Computed values

When Y$_{2}$In in P6$_{3}$/mmc is calculated with r2SCAN, the convex hull distance ΔE$_{hull}$ is 0.0 meV per atom, the crystal binding energy relative to isolated atoms is 4.04 eV atom⁻¹, the D(E$_{F}$) is 0.59 per eV per atom, the Sommerfeld parameter γ from the bare DOS at E$_{F}$ is 4.17 mJ/(mol K²) and the mass per unit volume is 5.70 g/cm^3.
We ran r2SCAN on Pd3S in I-4 and found that its convex hull distance ΔE$_{hull}$ is 103 meV per atom, its crystal binding energy relative to isolated atoms is 3.98 eV atom⁻¹, its D(E$_{F}$) is 0.30 per eV per atom, its Sommerfeld parameter γ from the bare DOS at E$_{F}$ is 2.80 mJ/(mol K²) and its mass per unit volume is 9.75 g/cm^3. Experimentally, Pd3S (orthorhombic high-temperature phase, Ama2) has a density of 9.58 g/cm³ (quenched, direct density measurement).